PBEsol predicts that a dilute Ge impurity in GaTi$_2$C MAX phase has a ΔH$_{sol}$(Ge on C site) of 1.92 eV, a solution energy of Ge on the C site at saturation of 3.33 eV and a change in supercell volume on replacing one carbon atom with germanium of 13.4 Å^3.